We ran LDA on CdSn4O5 (cadmium tin oxide) (I-4m2, No. 119) and found that its density of states within about 0.2 eV of the Fermi level is 0.234 states/eV per atom.

When intermetallic Ba2LaPt (P4/nmm, No. 129) is calculated with r²SCAN+rVV10 (remark: the magnetic order is undecided), the largest atomic moment is 0.07 μB, the magnetisation is 0.01 T and the size of the spin polarisation at Fermi level is 16 %.